1. Y4Ir3Pd in P4/mmm, tetragonal: PBEsol (remark: without LO-TO splitting) highest zone-center phonon frequency 210 cm⁻¹
2. film of chromium(100) on lead selenide (100): r2SCAN+rVV10 (remark: this method failed a lab check: work of separation) work of separation 1.47 J/m²
3. SrCl2·6H2O in P321: r2SCAN with spin–orbit coupling valence spin splitting 0.00 meV, conduction spin splitting 0.00 meV
4. Mg3CuZn2 in Cmcm: r2SCAN interband ε2 (3 eV) 5.8, interband ε2 (5 eV) 1.9
5. Al3BN2P2 in P-4m2, tetragonal: PBEsol formation energy -0.77 eV per atom
6. K2SrNb6Cl18 in R-3: r2SCAN gap slope with pressure -4.5 meV/GPa, calculated gap slope with log volume 0.11 eV, calculated least direct gap slope with log volume -0.07 eV, hydrostatic bulk modulus 23.7 GPa
7. Ba2Ga2Ge2As in C2/m, monoclinic: r2SCAN mean interband ε2 from 800 to 2500 nm 19
8. two-layer SnSb2Te4: r2SCAN+rVV10 (remark: this method failed a lab check: work of separation) work of separation 0.328 J/m²
9. C16H16CoN2O4 in P-1: r2SCAN+rVV10 field gradient Vzz (Co) -16.4 ×10²¹ V/m², field gradient's asymmetry (Co) 0.29, quadrupole coupling size (Co) 166 MHz, highest NQR line (Co) 35.3 MHz
10. Sr2AgSn3 in Cm, monoclinic: r2SCAN states at the Fermi level 0.47 per eV per atom
11. Zn2PN3(100)/monoclinic HZO(10-2) [ferroelectric hafnia (210)] stack: r2SCAN+rVV10 with HSE06 band edges valence offset (film less substrate) 1.62 eV, conduction offset (film less substrate) 0.11 eV
12. KHf4Se8 in R-3m, rhombohedral: r2SCAN formation energy -1.59 eV per atom
13. Zr6NbBi2 in P-62m: r2SCAN (remark: metallic, and in good metals electrons carry most of the heat) bulk over shear modulus 3.60, longitudinal sound speed 4.06 km/s, transverse sound speed 1.83 km/s, mean sound speed 2.06 km/s, Debye temperature 215 K, minimum lattice thermal conductivity 0.53 W/(m K)
14. Pd3CuAg2O6 in P2/m, monoclinic, fixed Pd3Ag2AuO6 cell: r2SCAN lowest optical phonon at the zone centre (negative if imaginary) 80.43 cm⁻¹
15. BaLaB12 in Fm-3m, cubic: r2SCAN formation energy -0.57 eV per atom
16. FrSeO2F in P21/m, monoclinic: r2SCAN formation energy -1.62 eV per atom
17. Sr4Cd5La in P4/mmm, tetragonal: PBEsol bulk modulus 32 GPa
18. C14 ZrFe2 in P63/mmc, hexagonal: HSE06 calculated band gap 0.00 eV
19. tetragonal perovskite SrZrO3, zirconium-site aluminum (AlZr), at the defect's most favorable μ limit: r2SCAN with HSE06 band edges (remark: The perfect crystal gains by a distortion that a defect or a carrier set off in another calculation, so it is probably unstable at 0 K, and these numbers are for the undistorted form) formation energy with Fermi level in mid gap 0.19 eV
20. Cu2MnGeO4 in C222: r2SCAN+U largest atomic moment 4.08 μB, magnetisation 0.00 T, lead of parallel spins over the best other order -4 meV per magnetic atom
21. Cs2NaScH6 in Fm-3m, cubic: r2SCAN shifted to the HSE06 gap onset of direct absorption at 10 per μm 4.37 eV, direct absorption at 589 nm 0.00 per μm, efficiency of an ideal solar cell 0.5 μm thick by direct absorption 0.0 %
22. Ga2AsP(112) [zincblende (110)]/AlInP2(100) [zincblende (110)] stack, fit 4: HSE06 (remark: not checked against measurements) valence offset (film less substrate) 0.42 eV, conduction offset (film less substrate) 0.00 eV
23. Ba4InIrO8 in Cmmm, orthorhombic, (111)-oriented surface, O termination above 2 Ba: r2SCAN outer atoms move out from slab middle (O) -0.13 Å
24. LaRh6Sn4 in P-6m2, hexagonal: r2SCAN resistivity times mean free path along worst axis 22.4 ×10⁻¹⁶ Ω m²